First-principles data

[DFT (r2SCAN)] Sc2CHF [#156]: electron mass (in the ab plane) = 0.70 m_e, electron mass (along c) = 12 m_e
[DFT (r2SCAN)] tolovkite (IrSbS), (110) slab, outermost layer S, subsurface Ir: tensile surface stress averaged over directions = 0.6 N/m